Simulation summary

| Formula | Symmetry | Method | Fraction of daylight transmitted by a 10-nm-thick film [%] | Width of the energy range where the principal components of Re ε differ in sign [eV] | Average interband contribution to Im(ε) in the 800–2500 nm range |
|---|---|---|---|---|---|
| PdSe | R3m | r2SCAN | 27 | 0.00 | 34 |
| Hf2Zr3TaN6 | C2/m | r2SCAN | 52 | 0.00 | 30 |
| RhAg6F8 | R-3m | r2SCAN | 80 | 0.07 | 2.1 |
| ZrHf2YN4 | Imma | r2SCAN | 75 | 0.00 | 15 |
| Zn2RuBaGe | P4/mmm | r2SCAN | 34 | 0.00 | 2.6 |
| Sc5O6 | C2/m | r2SCAN | 81 | 0.00 | 8.5 |
| Y2PCl2 | P-3m1 | r2SCAN+rVV10 | 67 | 1.42 | 0.04 |
| PtBa2O4 | I4/mmm | r2SCAN | 71 | 0.87 | 0.87 |